Computed values

Ac2Fe3CoSi4 (P-4m2), 57Fe Mössbauer spectrum by r2SCAN => site-averaged ⁵⁷Fe isomer shift δIS referenced to bcc iron 0.18 mm/s